Simulation summary

SrCa2Zn2Si2 (R-3m); r2SCAN+rVV10; formation energy per atom: -0.45 eV/atom
K<sub>2</sub>MoAs<sub>2</sub>O<sub>9</sub> (P2<sub>1</sub>/c, No. 14); r²SCAN; formation energy per atom: -1.81 eV/atom
AgGaTeS (I-42d, No. 122), randomly mixed alloy; r2SCAN+rVV10; formation energy per atom: -0.43 eV/atom
Zr<sub>3</sub>SSe<sub>5</sub> (P3m1, No. 156); rVV10; formation energy per atom: -1.38 eV/atom
Fe<sub>10</sub>Ga<sub>4</sub>Te<sub>3</sub> (P6<sub>3</sub>/m, No. 176); r²SCAN; formation energy per atom: -0.05 eV/atom
PbFCl-type barium chlorofluoride; optB88-vdW; formation energy per atom: -3.59 eV/atom
NaAmW<sub>2</sub>O<sub>8</sub> (I-4, No. 82); r²SCAN; formation energy per atom: -2.61 eV/atom
Cu<sub>6</sub>Sn (R-3m, No. 166); MACE-MPA-0 (machine-learned potential); formation energy per atom: 0.05 eV/atom